{"compound": "orthorhombic MgZn2CrN4", "space_group": "#31", "system": "at 300 K", "method": "DFT-r2SCAN", "lattice thermal conductivity (κ_l) along [100] [W/(m K)]": 26, "κ_L,b [W/(m K)]": 24, "κ_L along c [W/(m K)]": 26}
{"compound": "trigonal Ba3ZnSb2O9", "space_group": "#164", "system": "at 600 K", "method": "DFT-r2SCAN", "lattice thermal conductivity [W/(m K)]": 2.1, "lattice thermal conductivity κ_l in the absence of isotopic disorder [W/(m K)]": 2.1, "lattice thermal conductivity of a polycrystal with 100 nm grains [W/(m K)]": 1.8, "phononic thermal diffusivity [mm²/s]": 0.75, "constant-volume volumetric heat capacity ρc_v [MJ/(m³ K)]": 2.86, "heat-capacity-weighted anharmonic phonon linewidth as a percentage of frequency": 5.7}
{"compound": "CdGeP2 chalcopyrite", "system": "at 600 K", "method": "DFT-r2SCAN", "lattice thermal conductivity (κ_l) along [100] [W/(m K)]": 6.1, "κ_L,b [W/(m K)]": 6.1, "κ_L along c [W/(m K)]": 6.2}
{"compound": "Rb2WS4", "space_group": "Pnma", "system": "at 300 K", "method": "r²SCAN+rVV10", "lattice thermal conductivity [W/(m K)]": 0.42, "lattice thermal conductivity κ_l in the absence of isotopic disorder [W/(m K)]": 0.42, "lattice thermal conductivity of a polycrystal with 100 nm grains [W/(m K)]": 0.38, "phononic thermal diffusivity [mm²/s]": 0.33, "constant-volume volumetric heat capacity ρc_v [MJ/(m³ K)]": 1.27, "heat-capacity-weighted anharmonic phonon linewidth as a percentage of frequency": 6.5}
{"compound": "monoclinic Ba2CaGa2As4", "space_group": "#12", "system": "at 600 K", "method": "r²SCAN+rVV10", "lattice thermal conductivity [W/(m K)]": 1.0, "lattice thermal conductivity κ_l in the absence of isotopic disorder [W/(m K)]": 1.0, "lattice thermal conductivity of a polycrystal with 100 nm grains [W/(m K)]": 0.87, "phononic thermal diffusivity [mm²/s]": 0.67, "constant-volume volumetric heat capacity ρc_v [MJ/(m³ K)]": 1.54, "heat-capacity-weighted anharmonic phonon linewidth as a percentage of frequency": 4.4}
{"compound": "tetragonal Ag2AlBS4", "space_group": "#82", "system": "at 300 K", "method": "DFT-r2SCAN", "lattice thermal conductivity (κ_l) along [100] [W/(m K)]": 1.3, "κ_L,b [W/(m K)]": 1.3, "κ_L along c [W/(m K)]": 1.1}
{"compound": "phenacite-type Zn2GeO4", "system": "at 300 K", "method": "DFT-r2SCAN", "lattice thermal conductivity [W/(m K)]": 4.8, "lattice thermal conductivity κ_l in the absence of isotopic disorder [W/(m K)]": 4.8, "lattice thermal conductivity of a polycrystal with 100 nm grains [W/(m K)]": 3.3, "phononic thermal diffusivity [mm²/s]": 2.0, "constant-volume volumetric heat capacity ρc_v [MJ/(m³ K)]": 2.35, "heat-capacity-weighted anharmonic phonon linewidth as a percentage of frequency": 1.8}
{"compound": "orthorhombic ScFe2Si2", "space_group": "#57", "system": "at 300 K", "method": "DFT-r2SCAN", "lattice thermal conductivity (κ_l) along [100] [W/(m K)]": 13, "κ_L,b [W/(m K)]": 15, "κ_L along c [W/(m K)]": 19}
{"compound": "monoclinic Ba2Ti4O9F2", "space_group": "#12", "system": "at 300 K", "method": "DFT-r2SCAN", "lattice thermal conductivity [W/(m K)]": 3.5, "lattice thermal conductivity κ_l in the absence of isotopic disorder [W/(m K)]": 3.5, "lattice thermal conductivity of a polycrystal with 100 nm grains [W/(m K)]": 2.7, "phononic thermal diffusivity [mm²/s]": 1.4, "constant-volume volumetric heat capacity ρc_v [MJ/(m³ K)]": 2.55, "heat-capacity-weighted anharmonic phonon linewidth as a percentage of frequency": 3.5}
{"compound": "GaCrS3", "space_group": "Pnma", "system": "at 600 K", "method": "DFT-r2SCAN", "lattice thermal conductivity [W/(m K)]": 8.1, "lattice thermal conductivity κ_l in the absence of isotopic disorder [W/(m K)]": 8.1, "lattice thermal conductivity of a polycrystal with 100 nm grains [W/(m K)]": 4.8, "phononic thermal diffusivity [mm²/s]": 4.2, "constant-volume volumetric heat capacity ρc_v [MJ/(m³ K)]": 1.92, "heat-capacity-weighted anharmonic phonon linewidth as a percentage of frequency": 1.3}
{"compound": "monoclinic CsCr5S8", "space_group": "#12", "system": "at 300 K", "method": "DFT-r2SCAN", "lattice thermal conductivity [W/(m K)]": 7.2, "lattice thermal conductivity κ_l in the absence of isotopic disorder [W/(m K)]": 7.3, "lattice thermal conductivity of a polycrystal with 100 nm grains [W/(m K)]": 5.0, "phononic thermal diffusivity [mm²/s]": 3.8, "constant-volume volumetric heat capacity ρc_v [MJ/(m³ K)]": 1.91, "heat-capacity-weighted anharmonic phonon linewidth as a percentage of frequency": 0.74}
{"compound": "monoclinic Cs2Y2PaSe6", "space_group": "#12", "system": "at 300 K", "method": "r²SCAN+rVV10", "lattice thermal conductivity [W/(m K)]": 1.5, "lattice thermal conductivity κ_l in the absence of isotopic disorder [W/(m K)]": 1.5, "lattice thermal conductivity of a polycrystal with 100 nm grains [W/(m K)]": 1.1, "phononic thermal diffusivity [mm²/s]": 1.3, "constant-volume volumetric heat capacity ρc_v [MJ/(m³ K)]": 1.15, "heat-capacity-weighted anharmonic phonon linewidth as a percentage of frequency": 1.7}